DFT results

Formula & Symmetry & Method & Result \\
\hline
film of ZrC on H-terminated diamond(110) & - & r2SCAN & energy per unit interface area 0.82 J m⁻² \\
NaPtNpO6 & P-31c & r2SCAN & formation energy per atom -1.8 eV atom⁻¹ \\
BaSr$_{2}$Ag$_{3}$ & P4/mmm, No. 123 & r2SCAN & real part of the dielectric constant at a wavelength of 633 nm 1.7; ε$_{2}$ at 633 nm 8.2 \\
Nb$_{4}$Cu$_{3}$ & P6/mmm, No. 191 & r2SCAN & bulk modulus K 180 GPa \\